Simulation summary

AgGaGeSe₄ [I4̄], for T = 300 K / r2SCAN+rVV10 / frequency at which the normalised accumulated lattice thermal conductivity reaches 50%: 26 cm-1 / frequency at which the normalised accumulated lattice thermal conductivity reaches 90%: 66 cm-1
SrVO3 [P21/m], at 600 K / r2SCAN+U / frequency at which the normalised accumulated lattice thermal conductivity reaches 50%: 63 cm-1 / frequency at which the normalised accumulated lattice thermal conductivity reaches 90%: 428 cm-1